Calculated properties

Within r2SCAN, Mg5TiIn2 (#38) is found to have a minimum titanium–indium bond distance d_min of 3.02 Å, a distance between nearest magnesium atoms of 3.05 Å and a minimum magnesium–indium bond distance d_min of 3.06 Å. Rb2SeCl6 (#225) was studied in r2SCAN+rVV10, where its minimum selenium–chlorine bond distance d_min equals 2.41 Å and its minimum rubidium–chlorine bond distance d_min equals 3.51 Å. AgH3C5O3S (#2) was studied in r2SCAN, where its minimum hydrogen–carbon bond distance d_min equals 1.08 Å, its distance between nearest carbon atoms equals 1.37 Å, its minimum oxygen–sulfur bond distance d_min equals 1.46 Å and its minimum silver–oxygen bond distance d_min equals 2.32 Å. Within r2SCAN, MgAg2Au8 (C2/m) is found to have a minimum magnesium–gold bond distance d_min of 2.86 Å, a distance between nearest gold atoms of 2.87 Å and a distance between nearest silver atoms of 2.90 Å. In4As3S (#121) was studied in r2SCAN+rVV10, where its minimum indium–arsenic bond distance d_min equals 2.65 Å and its minimum indium–sulfur bond distance d_min equals 2.65 Å. La3IrSe2 (Fddd) was studied in r2SCAN+rVV10, where its minimum lanthanum–iridium bond distance d_min equals 2.81 Å and its minimum lanthanum–selenium bond distance d_min equals 3.08 Å. PuTc2Ge2C (P4/mmm) was studied in r2SCAN, where its minimum technetium–carbon bond distance d_min equals 2.08 Å, its distance between nearest germanium atoms equals 2.41 Å and its minimum plutonium–carbon bond distance d_min equals 2.72 Å. GdCo2In (#51) was studied in r2SCAN, where its distance between nearest cobalt atoms equals 2.44 Å, its minimum gadolinium–cobalt bond distance d_min equals 2.73 Å and its minimum cobalt–indium bond distance d_min equals 2.81 Å.